First-principles data

Crystal & Symmetry & Functional & Result \\
\hline
YScAlN3 & Imm2 & DFT-PBEsol & cell volume (Z = 2) 137.1 Å³ \\
C₁₀H₈Br₂Cl₂N₂Pd & P1̄, #2 & rVV10 & cell volume (Z = 1) 342.5 Å³; volume per atom 13.70 Å³ \\
ScSn₂BiO₆ & P4/mmm, #123 & DFT-PBEsol & unit cell volume (Z = 1) 139.9 Å³ \\
PdAg₂GaF₆ & P1̄, #2 & DFT-r2SCAN & cell volume V (10 atoms) 132.1 Å³ \\